DFT-r2SCAN gives SrRh2Ge2 (I4/mmm, tetragonal) a cell volume (10 atoms) of 190.7 Å³.

DFT-r2SCAN gives BaIrTeO6 (P312, trigonal) a cell volume (Z = 1) of 139.9 Å³.

DFT-r2SCAN gives Sc2MgHf (R-3m, rhombohedral) a cell volume (hexagonal axes, Z = 3) of 284.3 Å³ and a volume per atom of 23.69 Å³.

PBE+D3(BJ) predicts that hexagonal Laves phase CaMg2 has a cell volume (12 atoms) of 328.3 Å³ and a volume per atom of 27.36 Å³.

r2SCANh gives spinel FeCr2S4 (Fd-3m) a cell volume of 1005 Å³, a number of atoms in the cell of 56 and a volume per atom of 17.94 Å³.

PET-OMat-S (machine-learned potential) predicts that LaNiO3 (R-3c, rhombohedral) has a cell volume (hexagonal axes, Z = 6) of 351.8 Å³.

DFT-r2SCAN gives Na3InP2 (I-42d, tetragonal) a cell volume of 553.9 Å³, a number of formula units Z of 4 and a volume per atom of 23.08 Å³.

PET-OMat-S (machine-learned potential) gives TiPS (Immm) a cell volume (12 atoms) of 186.6 Å³.

HSE06+D3 predicts that alpha-CF4 (C2/c, monoclinic) has a cell volume (20 atoms) of 268.3 Å³.

DFT-r2SCAN gives InAl3As4 (Amm2) a cell volume of 386.7 Å³, a number of formula units Z of 2 and a volume per atom of 24.17 Å³.

vdW-DF3-opt1 gives TiS3 (Cmcm, orthorhombic) a cell volume (Z = 4) of 293.0 Å³.

DFT-r2SCAN predicts that NaBC6 (P-6, hexagonal) has a cell volume of 359.0 Å³ and a number of atoms in the cell of 32.

DFT-r2SCAN gives triclinic Chevrel phase EuMo6S8 a cell volume (15 atoms) of 282.9 Å³.

DFT-r2SCAN gives CaZn2Bi2 (P-3m1, trigonal) a cell volume (5 atoms) of 137.2 Å³ and a volume per atom of 27.44 Å³.

r2SCAN+SOC predicts that Rh2CuAl8 (C2/m, monoclinic) has a cell volume (Z = 2) of 328.6 Å³.

DFT-r2SCAN gives Ru2CoAl3 (Cmmm, orthorhombic) a cell volume of 152.2 Å³, a number of formula units Z of 2 and a volume per atom of 12.69 Å³.

DFT-r2SCAN gives Y2InGaO6 (R3, rhombohedral) a cell volume (hexagonal axes) of 385.1 Å³, a number of formula units Z of 3 and a volume per atom of 12.84 Å³.

DFT-r2SCAN predicts that Na2SrP6 (P6/mmm, hexagonal) has a cell volume of 221.1 Å³ and a number of formula units Z of 1.

SevenNet-l3i5 (machine-learned potential) gives K2OsCl5Br (I4mm) a cell volume (18 atoms) of 517.3 Å³.

DFT-PBE gives IrPtGe2 (Pmc21, orthorhombic) a cell volume (8 atoms) of 130.7 Å³.

DFT-PBE gives CdScInO4 (R3m, rhombohedral) a cell volume (hexagonal axes, Z = 3) of 297.1 Å³ and a volume per atom of 14.15 Å³.

r2SCAN+D3(BJ) predicts that InB3N4 (P-4m2, tetragonal) has a cell volume (8 atoms) of 61.69 Å³.

r2SCAN+rVV10 predicts that K2BePo2 (Ibam) has a cell volume (Z = 4) of 695.4 Å³ and a volume per atom of 34.77 Å³.

DFT-PBEsol gives TiNbRu2 (P4/mmm) a cell volume (4 atoms) of 59.04 Å³.

DFT-PBEsol gives Fe3CoPt2 (P2/m, monoclinic) a cell volume (6 atoms) of 75.56 Å³.

DFT-r2SCAN predicts that BaBiO3 (P-1) has a cell volume of 510.6 Å³ and a number of atoms in the cell of 30.

PET-OMat-S (machine-learned potential) predicts that MoN (I4/mmm, tetragonal) has a cell volume (Z = 4) of 92.05 Å³.

DFT-r2SCAN predicts that wurtzite LiCl (remark: doubtful) has a cell volume (Z = 2) of 81.04 Å³.

WC gives KNaLi2Se2 (P4mm, tetragonal) a cell volume of 133.4 Å³ and a number of formula units Z of 1.

DFT-PBEsol gives Sb2Al2N3P (P3m1, trigonal) a cell volume of 120.7 Å³ and a number of formula units Z of 1.

DFT-PBE gives Er5Co6In11 (Cmmm, orthorhombic) a cell volume (Z = 2) of 903.3 Å³ and a volume per atom of 20.53 Å³.

DFT-PBEsol gives CaIrInGa2Al (Pmma, orthorhombic) a cell volume of 228.5 Å³ and a number of formula units Z of 2.